r2SCAN+D3(BJ) gives arsenic triiodide (AsI3) (R-3) a unit cell volume (hexagonal axes) of 925.7 Å³ and a number of formula units Z of 6.
rev-vdW-DF2 predicts that lead selenide (PbSe) (Cmcm) has a unit cell volume (8 atoms) of 230.2 Å³.
r2SCAN predicts that DyMgPdAg (F-43m) has a unit cell volume of 317.3 Å³ and a number of formula units Z of 4.
PET-MAD-S 1.6 (machine-learned potential) gives CaLaLiIn (F-43m) a unit cell volume of 461.4 Å³, a number of formula units Z of 4 and a volume per atom of 28.84 Å³.
PBEsol predicts that Cs4HfZrI7Br5 (P1) has a unit cell volume (18 atoms) of 716.6 Å³.
SevenNet-0 (machine-learned potential) gives Mo2GeSi3 (Amm2) a unit cell volume of 168.9 Å³, a number of atoms in the cell of 12 and a volume per atom of 14.08 Å³.
SevenNet-l3i5+D3(BJ) (machine-learned potential) gives GaAlAs2 (P3m1) a unit cell volume of 91.46 Å³ and a number of atoms in the cell of 4.
HSE06+D3 gives selenium trioxide (SeO3) (Cmcm) a unit cell volume (16 atoms) of 337.1 Å³ and a volume per atom of 21.07 Å³.
r2SCAN+D3(BJ) gives YOI (R-3m) a unit cell volume (hexagonal axes) of 422.4 Å³ and a number of atoms in the cell of 18.
r2SCAN predicts that AuAsO4 (C2/c) has a unit cell volume of 368.3 Å³ and a number of formula units Z of 4.
PBEsol gives ZnCoTe2 (Pmmm) a unit cell volume (Z = 1) of 79.95 Å³ and a volume per atom of 19.99 Å³.
PET-OMAD-S (machine-learned potential) predicts that Ti3NbPdPt (I4/mmm) has a unit cell volume (24 atoms) of 377.5 Å³.
PET-OMAD-S (machine-learned potential) gives CaAgRhH6 (F-43m) a unit cell volume (36 atoms) of 328.7 Å³.
r2SCAN predicts that indium(I) chloride (InCl) (P4/nmm) has a unit cell volume (4 atoms) of 120.9 Å³.
r2SCAN gives Co3ZnC (Pm-3m) a unit cell volume (Z = 1) of 51.50 Å³.
r2SCAN predicts that CrNi2Ag (P4/mmm) has a unit cell volume (4 atoms) of 49.12 Å³.
r2SCAN predicts that aluminum antimonate (AlSbO4) (P21) has a unit cell volume (Z = 2) of 230.0 Å³.
PBEsol gives BaKAuF6 (C2) (remark: doubtful: it relaxed to a cell whose proportions differ from the given one's by over 8%) a unit cell volume of 342.4 Å³ and a number of formula units Z of 2.
rev-vdW-DF2 gives La4SnSe2S (I4/mmm) a unit cell volume of 472.6 Å³ and a number of formula units Z of 2.
PET-OMat-S (machine-learned potential) predicts that CuNiSn8 (C222) has a unit cell volume (20 atoms) of 482.9 Å³.
PET-OMAD-S (machine-learned potential) gives Ti3B2Si (P63/mmc) a unit cell volume (Z = 2) of 153.4 Å³.
PBEsol gives BaCa3H4N4 (I4mm) a unit cell volume of 309.1 Å³ and a number of formula units Z of 2.
HSE06 predicts that Sr3GeO (Pnma) has a unit cell volume of 516.4 Å³, a number of formula units Z of 4 and a volume per atom of 25.82 Å³.
r2SCAN predicts that LiVPd2 (P4/mmm) has a unit cell volume of 54.76 Å³ and a number of formula units Z of 1.